formula, space group, theory, remark, result
MgV2TcO6, R3, DFT (r2SCAN), -, net moment 1.0 μB/formula unit
SnOsK2H6, "P3m1, No. 156", DFT (r2SCAN), -, total spin moment per formula unit 0.00 μB
Zn3Ru5Mo2, "Cmcm, No. 63", DFT (r2SCAN), -, magnetic moment 0.00 μB per formula unit
ZnHgS2, "P-4m2, No. 115", r2SCAN+rVV10, -, total spin moment 0.00 μB per formula unit
MoCrMgO6, "Cm, No. 8", DFT-PBEsol, another spin order may be lower, net moment 2.00 μB/formula unit
VSnGe2, "P-4m2, No. 115", HSE03, another spin order may be lower, total spin moment per formula unit 1.0 μB
FeNiNaF6, "P-31c, No. 163", r2SCAN+U, -, net magnetic moment 0.00 μB/formula unit
La3FeO, Pm-3m, DFT-PBEsol, other calculations of this phase find no net moment, magnetic moment 2.72 μB/formula unit